crystal  symmetry  case  method  remark  result
C7H10N2O5  P21  -  r²SCAN+rVV10  -  mean C Bader volume 7.5 Å3; mean H Bader volume 3.7 Å3; mean O Bader volume 16.2 Å3; mean N Bader volume 11.8 Å3
Ti3NbN4 (titanium niobium nitride)  Pm-3m  -  r2SCAN  without LO-TO splitting  highest optical phonon frequency at Γ 571 cm-1
Ag2NiPdO4  P2/m  at 600 K  r²SCAN+U  -  phonon thermal conductivity 9.5 W/m·K; κ_lat without phonon-isotope scattering 9.6 W/m·K; lattice thermal conductivity at a crystallite size of 100 nm 6.8 W/m·K; phonon thermal diffusivity 3.0 mm²/s; isochoric heat capacity per unit volume 3.12 MJ/(m³ K); anharmonic phonon line width in % of frequency (heat-capacity-weighted average) 2.4
Sc8C3OS3  R-3m  -  r2SCAN  -  K0 126 GPa
YCo2B2 (yttrium cobalt boride)  Fddd  -  SevenNet-l3i5 (machine-learned potential)  -  VRH shear modulus G 48.76 GPa; E_VRH 133.1 GPa; Poisson's ratio (Voigt–Reuss–Hill average) 0.365; longitudinal acoustic velocity (polycrystalline average) 6.066 km/s; S-wave velocity of the polycrystalline material 2.799 km/s; Debye temperature (elastic) 408.0 K
Li2NbF6  P-31m  -  HSE06  -  theoretical direct band gap 2.34 eV
Ca3Fe2Cu2As4  P2/c  -  r2SCAN  -  mean Bader effective charge QB of Ca 1.43 e; mean Bader effective charge QB of Fe 0.59 e; mean Bader effective charge QB of Cu -0.15 e; mean Bader effective charge QB of As -1.29 e
Y6PdZn5  Immm  -  r2SCAN  -  maximum ρλ over the transport axes 19.6 ×10⁻¹⁶ Ω m²